r2SCAN, quasi-harmonic to first order, at constant pressure, with the electrons' part, if any gives BaF₆Si in No. 166 a heat capacity at constant pressure at 300 K (r2SCAN) of 157.6 J/(mol K).